According to PBEsol, CuIrZr₄ in P4/mmm has a unit cell volume of 113.4 Å³, a number of formula units Z of 1 and a volume per atom of 18.90 Å³.
At the HSE06 level, AuBSe₂ in I4̄2d shows a unit cell volume (16 atoms) of 301.3 Å³.